rhombohedral DyKS2 (R-3m, #166), Ba_K center by HSE06 (remark: 4f levels left out) → E(+/0) - E_VBM 3.15 eV, E_CBM - E(+/0) 0.06 eV
hexagonal MoSe16W7 (P-6m2, #187), V_Se center, crystallographic site 6n, (x, y, z) = (0.5, 0.5, 0.37) by r2SCAN+rVV10 with HSE06 band edges → E(0/-) - E_VBM 1.02 eV, E_CBM - E(0/-) 0.46 eV
argyrodite Cu8Se6Si (Pmn21, #31), F_Se center, position 2a, x/a = 0, y/b = 0.5, z/c = 0.61 by HSE06 (remark: By its imaginary polar vibration the perfect crystal would distort at 0 K, and these numbers are for the undistorted form) → E(+/0) - E_VBM 1.29 eV, E_CBM - E(+/0) 0.00 eV
orthorhombic N3TaZn2 (Cmc21, #36), W_Ta center by HSE06 → E(+/0) - E_VBM 2.79 eV, E_CBM - E(+/0) 0.71 eV, E(0/-) - E_VBM 3.04 eV, E_CBM - E(0/-) 0.45 eV